Computed values

Formula	Symmetry	Case	Theory	Remark	Result
Zn6S2Te3Se	P1	at 2 GPa	BEEF-vdW	-	hole eff. mass (directional harmonic avg.) 0.285 m_e
CsLaSn2O6	P4/mmm, tetragonal	-	rSCAN	doubtful	hole eff. mass (directional harmonic avg.) 2.176 m_e
KMg4PAs2	P4/mmm, tetragonal	-	LDA	-	hole eff. mass (directional harmonic avg.) 0.632 m_e
CsCrTe2	R3m, rhombohedral	-	PBEsol	doubtful	hole eff. mass (directional harmonic avg.) 1.780 m_e
Na2Ta2Se3S	P3m1, trigonal	-2% biaxial strain in the (0001) plane	PBEsol	-	hole eff. mass (directional harmonic avg.) 0.498 m_e; strain energy 8.992 meV per atom; average in-plane normal stress (+ tensile, − compressive) -3.709 GPa
Mg3Zn4Te7	Cm	-	LDA	-	hole eff. mass (directional harmonic avg.) 0.260 m_e
In2GaB2N5	R3m	-	PBEsol	-	hole eff. mass (directional harmonic avg.) 0.365 m_e
C22H12N2O2S	P-1, triclinic	-	PBEsol+D3(BJ)	doubtful	hole eff. mass (directional harmonic avg.) 6.129 m_e
SrGeF6	Fm-3m, cubic	-	PBEsol	doubtful: two programs disagree under PBEsol	hole eff. mass (directional harmonic avg.) 6.215 m_e
HgMgZnS2Se	Pm	-	r2SCAN	-	hole eff. mass (directional harmonic avg.) 0.336 m_e; highest Γ-point phonon frequency of the simulation cell 344.1 cm-1; mixing energy relative to HgZn2S2Se and HgMg2S2Se in the R3m structure 5.696 meV per atom
Au3NbSeS2Te	Cm, monoclinic	-	HISS	-	hole eff. mass (directional harmonic avg.) 0.419 m_e; polycrystalline shear modulus in the Voigt-Reuss-Hill approximation 19.23 GPa; isotropic Young's modulus in the Voigt–Reuss–Hill (VRH) scheme 48.44 GPa; highest Γ-point phonon frequency of the simulation cell 404.9 cm-1; mixing energy relative to Au3NbSe3Te and Au3NbS3Te in the R3m structure -1.419 meV per atom; polycrystalline Poisson's ratio ν (Hill average) 0.260
Pb2ZnSn3S6	C2/m, monoclinic	-	PBEsol	doubtful: the gap is so narrow that the bands may be inverted	hole eff. mass (directional harmonic avg.) 0.335 m_e
TiSOCl6	P-1, triclinic	-	rev-vdW-DF2	-	hole eff. mass (directional harmonic avg.) 2.472 m_e
C26H10F4S4	P21/c, monoclinic	at 0.5 GPa	r2SCAN+rVV10	-	hole eff. mass (directional harmonic avg.) 4.502 m_e
SrGa4S7	C2/c, monoclinic	-	r2SCAN	doubtful	hole eff. mass (directional harmonic avg.) 1.200 m_e
Be2Zn2STe3	Pmm2, orthorhombic	at 1 GPa	PBEsol	-	hole eff. mass (directional harmonic avg.) 0.283 m_e; median photon energy of the optical transitions 5.025 eV
Li2SrO2	P-3m1, trigonal	-	r2SCAN	-	hole eff. mass (directional harmonic avg.) 1.125 m_e
NaYbO2	R-3m, rhombohedral	-	HSE06	doubtful	hole eff. mass (directional harmonic avg.) 0.954 m_e
Al2NP	Pmn21, orthorhombic	-	r2SCAN	doubtful	hole eff. mass (directional harmonic avg.) 0.413 m_e
YAgSe2	C2/m, monoclinic	+1.5% biaxial strain in the (100) plane	PBEsol	-	hole eff. mass (directional harmonic avg.) 0.341 m_e; strain energy 2.593 meV per atom; average in-plane normal stress (+ tensile, − compressive) 1.235 GPa
MoS3	Pnma, orthorhombic	+2.4% biaxial strain in the (001) plane	non-SCC DFTB+LJ (tight binding)	doubtful	hole eff. mass (directional harmonic avg.) 2.798 m_e
BaSrBi4O8	Cm, monoclinic	-	EV93	doubtful	hole eff. mass (directional harmonic avg.) 1.581 m_e
Ca2ScNbO6	Fm-3m, cubic	-	MS-PBEl	-	hole eff. mass (directional harmonic avg.) 1.331 m_e
BaGa2Se4	Cccm, orthorhombic	+0.75% biaxial strain in the (010) plane	PBEsol	-	hole eff. mass (directional harmonic avg.) 0.581 m_e; strain energy 0.589 meV per atom; average in-plane normal stress (+ tensile, − compressive) 0.458 GPa
RbScMgBr6	P312, trigonal	-	r2SCAN	doubtful	hole eff. mass (directional harmonic avg.) 2.406 m_e
TaGaF6	Fm-3m, cubic	-	r2SCAN	-	hole eff. mass (directional harmonic avg.) 1.023 m_e
GaBP2	P-4m2, tetragonal	-	PBEsol	doubtful: the gap is so narrow that the bands may be inverted	hole eff. mass (directional harmonic avg.) 0.238 m_e
AgNaSn2Cl6	R3, rhombohedral	-	r2SCAN	-	hole eff. mass (directional harmonic avg.) 5.926 m_e
FrCsKLaI6	F-43m, cubic	-	PBEsol	doubtful	hole eff. mass (directional harmonic avg.) 1.304 m_e
delafossite AgInO2	-	-3% biaxial strain in the (11-20) plane	GAM	doubtful	hole eff. mass (directional harmonic avg.) 1.484 m_e
Al8C2S7O	Cm, monoclinic	+0.75% biaxial strain in the (010) plane	MS-PBEl	doubtful	hole eff. mass (directional harmonic avg.) 0.939 m_e
SrInAlS4	P4/nbm, tetragonal	-	r2SCAN	-	hole eff. mass (directional harmonic avg.) 1.073 m_e